formula, symmetry, method, maximum phonon frequency [cm⁻¹], highest LO phonon frequency at Γ [cm⁻¹], phonon band centre [cm⁻¹], Debye characteristic temperature from the first moment of the phonon spectrum [K], maximum phonon gap width Δω_max [cm⁻¹], zero-point vibrational energy (ZPVE) [meV/atom]
Ag2 Se4 Si1 Sr1, "I222, No. 23", r2SCAN+rVV10, 430, 428, 145, 278, 174, 26.9
As4 Cd1 Si2 Zn1, "I-4, No. 82", r2SCAN meta-GGA, 412, 402, 204, 392, 121, 38.0